- Eu2HFCl2 in P21/m, 2 + 2 superlattice: HSEsol largest on-site spin moment 6.730 Bohr magnetons
- NaTmS2(10-14)/AgLaOS(001): r²SCAN+rVV10 with HSE06 band edges (remark: 4f levels left out) ΔE_v (NaTmS2 relative to AgLaOS) -0.26 eV, ΔE_c (NaTmS2 relative to AgLaOS) 0.51 eV
- orthorhombic ScSbGa2O6 in Pcc2: HSEsol+SOC volume per atom 12.3 Å^3/atom
- Ge2Te3 in C2: r²SCAN+D4 rigidity modulus 8 GPa, tensile modulus 21 GPa
- rhombohedral chromium gallium fluoride CrGaF6 in R-3: DFT-HSE06 largest on-site spin moment 2.857 Bohr magnetons
- hexagonal ScNi3Ga2 intermetallic in P63/mmc, uniaxial [0001] strain of -3%, laterally clamped: DFT-PBEsol electronic density of states near the Fermi level (within about 0.4 eV) 0.494 states/eV per atom, E_strained − E_unstrained 8.080 meV atom⁻¹, tension-positive uniaxial stress -6.922 GPa
- monoclinic C8H18N2O4 in C2/m, 2 GPa: PET-OMat-S+D3(BJ) (machine-learned potential) (remark: without LO-TO splitting) highest optical phonon frequency at Γ 3093 cm^-1
- trigonal NiCu5 intermetallic in P-3m1, (11-20) face, 7.5 Å thin film: DFT-HSE06 magnetization M 0.15 Bohr magnetons per atom
- Mg2Mo3O8 in P63mc, N on O's site, site 2a at 0 0 0.05: r²SCAN with HSE06 band edges number of unpaired electrons per defect of charge +1 0.00, number of unpaired electrons per defect of charge 0 1, number of unpaired electrons per defect of charge -1 0.00
- tetragonal Sc4TiIn3 intermetallic in I4/mmm: DFT-r2SCAN bare plasma frequency ω_pl 1.90 eV, root-mean-square Fermi velocity 2.41 ×10⁵ m/s, ρ_0λ product 36.4 ×10⁻¹⁶ Ω m², plasma frequency along the direction where it is lowest 1.21 eV, highest plasma frequency ω_p in any direction 2.17 eV, ρλ along the most favorable axis 29.3 ×10⁻¹⁶ Ω m²
- orthorhombic titanium chromium arsenide TiCrAs in Pnma: DFT-r2SCAN 4p-projected electron count per As site in the occupied bands 3.9, As 4p-band center vs. E_F (occupied states) -4.80 eV
- monoclinic Li4O18 in P21/c: DFT-HSE06 highest O on-site moment magnitude within atom-centered spheres 0.57 Bohr magnetons